Computed values

CdZn3Se2Te2 in Pm, no. 6, under biaxial strain of -3.6% in the (010) plane by hybrid DFT (HSE06) (remark: without LO-TO splitting) → highest phonon wavenumber at q = 0 (without LO–TO splitting) 225 cm⁻¹
K2TeAt6 in I4/m, no. 87 by PET-MAD-S 1.6 (machine-learned potential) (remark: without LO-TO splitting) → highest phonon wavenumber at q = 0 (without LO–TO splitting) 130 cm⁻¹
Sc2IrCu in Fm-3m, no. 225, under biaxial strain of +0.8% in the (110) plane by MACE-MPA-0 (machine-learned potential) (remark: without LO-TO splitting) → highest phonon wavenumber at q = 0 (without LO–TO splitting) 209 cm⁻¹
SrTe3O8 in P42/m by DFT (r2SCAN) (remark: without LO-TO splitting) → highest phonon wavenumber at q = 0 (without LO–TO splitting) 733 cm⁻¹
Na2LiSe3 in Cm, no. 8 by DFT (PBEsol) (remark: without LO-TO splitting) → highest phonon wavenumber at q = 0 (without LO–TO splitting) 341 cm⁻¹
Ag2HgSiS3Se in Cm, no. 8 by hybrid DFT (HSE06) (remark: without LO-TO splitting) → highest phonon wavenumber at q = 0 (without LO–TO splitting) 506 cm⁻¹
Ba2NbSnO6 in P4/mmm by MACE-MPA-0 (machine-learned potential) (remark: without LO-TO splitting) → highest phonon wavenumber at q = 0 (without LO–TO splitting) 497 cm⁻¹
Hf5C4O in Immm, no. 71 by DFT (PBEsol) (remark: without LO-TO splitting) → highest phonon wavenumber at q = 0 (without LO–TO splitting) 638 cm⁻¹
K3LiP2O7 in C222_1, no. 20 by DFT (r2SCAN) (remark: without LO-TO splitting) → highest phonon wavenumber at q = 0 (without LO–TO splitting) 1150 cm⁻¹
LaIrGe in P63/mmc by DFT (PBEsol) (remark: without LO-TO splitting) → highest phonon wavenumber at q = 0 (without LO–TO splitting) 237 cm⁻¹
CsMg4PAs2 in P4/mmm, no. 123, under biaxial strain of +2% in the (100) plane by DFT (LDA) (remark: without LO-TO splitting) → highest phonon wavenumber at q = 0 (without LO–TO splitting) 318 cm⁻¹
Mg2Ga2(CN2)5 in C2/m, no. 12 by r2SCANh (remark: without LO-TO splitting) → highest phonon wavenumber at q = 0 (without LO–TO splitting) 2155 cm⁻¹